DFT results

NaBiO2 (sodium bismuth oxide) in No. 166; r2SCAN+rVV10; total magnetic moment 0.00 μB per formula unit